DFT results

NbSi4C5 [Imm2] / DFT-r2SCAN / elastic-constant Debye temperature TD 857.1 K
Na2ZnGe [Cmcm] / DFT-r2SCAN / G-modulus 18.6 GPa / Young's modulus of elasticity 45.2 GPa / Poisson ratio 0.22 / mass density 3.33 g/cm3 / incompressibility K 26.3 GPa / A^U 1.1
Fe4Ni4Rh5 [I4/m] / DFT-r2SCAN / spontaneous magnetization 1.37 T / P(EF) -28 %
V3Ge2Sn [P3m1] / optB88-vdW (remark: doubtful) / DOS within ~0.4 eV of EF 0.901 states/eV per atom / spin polarisation of the electronic states near the Fermi level 20.19 % / largest atomic spin magnetic moment 2.591 Bohr magnetons
(11-20)-oriented Bi6SeO12 surface [R-3], terminated by Bi over O and BiO / DFT-r2SCAN / E_surf 0.3 J m-2
MnIr2Al4 [R-3m] / DFT-r2SCAN / G-modulus 86.0 GPa / Young's modulus of elasticity 220 GPa / Poisson ratio 0.28 / mass density 8.71 g/cm3 / incompressibility K 168 GPa / A^U 0.29
LiCu3TiS4 [P-43m] / DFT-r2SCAN / frequency of the lowest Γ-point optical mode (negative values denote imaginary frequencies) 82.85 cm⁻¹
NaWS3 [P-1] / r2SCAN+rVV10 / formation energy per atom -0.9 eV per atom
3R-WSe2, F_{Se} defect, site 3a at 0 0 0.25 / r2SCAN+rVV10 with HSE06 band edges / zero-phonon line for hole capture in charge state 0 0.84 eV / dFC (hole capture, initial charge state 0) 0.43 eV / avg. phonon energy (h⁺ capture at q = 0) 20 meV / Huang–Rhys factor S (lower bound, hole capture, q = 0) 21.9 / crossing-point barrier for nonradiative multiphonon hole capture by the center in charge state 0 0.10 eV / luminescence peak if a centre of charge 0 captures a hole radiatively 0.41 eV
Pd12Cu6Al [R-3] / DFT-r2SCAN / mean net atomic charge of Pd from Bader analysis -0.28 e / mean net atomic charge of Cu from Bader analysis 0.25 e / mean net atomic charge of Al from Bader analysis 1.85 e
Ba3Ga3NbSi2O14 [P321], at 300 K / DFT-r2SCAN / κL ∥ a (within one 100 nm grain) 1.7 W/m-K / intragrain lattice thermal conductivity along b for a grain size of 100 nm 1.7 W/m-K / grain-interior phonon thermal conductivity parallel to c at 100 nm grain size 2.6 W/m-K
Ca3Pd2Bi3 [Cmcm] / r2SCAN+rVV10 / average volume per atom 26 Å3/atom
Cs3AuCl2 [I4/mmm] / PET-MAD-S 1.6+D3(BJ) (machine-learned potential) / shear modulus (VRH average) 7.06 GPa / VRH Young's modulus 18.21 GPa / elastic stiffness c11 24.06 GPa / elastic stiffness c12 16.72 GPa / elastic stiffness c13 3.09 GPa / elastic stiffness c33 36.51 GPa
K2MgGeO4 [I-4] / DFT-HSE06 / calculated lowest direct band-gap energy E_dir 5.437 eV
(1 1 0)-oriented Cd2ZnSe3 surface [Cmc21], 4.1 Å film / DFT-HSE06 / E_surf 0.2 J m-2
Na2OsF7 [P21/c] / DFT-r2SCAN / maximum local magnetic moment 1.40 Bohr magnetons / spontaneous magnetization 0.00 T / ferromagnetic stabilization energy relative to the lowest competing magnetic order -1 meV per magnetic atom
ZrAs2O7 [C2/c] / DFT-r2SCAN / abs(CQ) for As 76.0 MHz / highest NQR transition frequency for As 38.1 MHz
(0 0 1)-oriented Pb2UTeO8 surface [P21/c], terminated by O over Pb, from the bulk band edges / DFT-r2SCAN / surface IP 6.1 eV
Y2Te [C2/m] / r2SCAN+rVV10 / d(log moment)/d(log volume) 2.31 / incompressibility K 57.6 GPa
ZrTa4C5 [I4/mmm] / DFT-HSE06 / DOS within ~0.2 eV of EF 0.253 states/eV per atom
Al0.3125Ga0.6875P0.75Sb0.25/Al0.9375Ga0.0625As heterojunction grown on AlAs0.625P0.375(110) / HSE06+SOC / conduction band lineup (Al0.9375Ga0.0625As measured from Al0.3125Ga0.6875P0.75Sb0.25) -0.145 eV / valence band lineup (Al0.3125Ga0.6875P0.75Sb0.25 measured from Al0.9375Ga0.0625As) 0.412 eV / calculated band gap of Al0.3125Ga0.6875P0.75Sb0.25 1.56 eV / calculated band gap of Al0.9375Ga0.0625As 1.83 eV
SrCuAs [P63/mmc], Mg_{Cu} defect / DFT-HSE06 (remark: further charges may be stable) / trap level Et − Ev (+/0) 0.51 eV / trap depth Ec − Et (+/0) 0.03 eV
RbClO2 [Cmcm] / DFT-r2SCAN / formation energy per atom -0.8 eV per atom
cubic LuH2, +1.5% shear strain between [001] and [110] / DFT-PBEsol / frequency of the lowest Γ-point optical mode (negative values denote imaginary frequencies) 983.7 cm⁻¹ / electron-phonon coupling constant λ 0.264 / electronic MFP λe (T = 300 K) 12.00 nm